Computed values

ordered Ca<sub>2</sub>Sn<sub>0.5</sub>Ge<sub>0.5</sub>Te<sub>3</sub> (No. 12) by revTPSS (remark: doubtful: it includes the strain energy of another functional's geometry) -> formation energy -1.20 eV per atom
CuAl2Se3I (Cm) by DFT (r2SCAN) -> lowest Γ-point phonon frequency excluding acoustic modes (imaginary reported as negative) 41.00 cm^-1, relative permittivity ε<sub>r</sub> (electronic contribution, averaged over directions) 5.791, static refractive index n(0) averaged over directions 2.406
Ba2Cm(BO3)2Cl (P21/m) by hybrid DFT (HSE06) -> calculated band gap 5.13 eV
Mg<sub>3</sub>SSe<sub>2</sub> (100) (No. 71), t<sub>film</sub> = 5.7 Å by DFT-LDA -> surface IP 4.83 eV
α-AgCuPO<sub>4</sub> by DFT (r2SCAN) -> bulk modulus divided by modulus of rigidity 2.84, longitudinal acoustic velocity 4.77 km s⁻¹, speed of sound (transverse waves) 2.34 km s⁻¹, v<sub>m</sub> 2.62 km s⁻¹, T<sub>Debye</sub> 344 K, minimum lattice thermal conductivity 1.0 W m-1 K-1
Mg<sub>4</sub>Rh<sub>2</sub>Bi<sub>5</sub> (No. 10) by DFT (r2SCAN) -> formation energy -0.22 eV per atom
ordered Hf<sub>0.6</sub>Zr<sub>0.4</sub>S<sub>0.4</sub>Se<sub>1.6</sub> (No. 8), ultrathin sheet, number of layers: 2 by r2SCAN+rVV10 -> cleavage energy E<sub>cl</sub> 0.32 J m⁻²
SrRh<sub>2</sub>P<sub>2</sub> (103) (No. 139) by DFT (PBEsol) -> work function φ 3.97 eV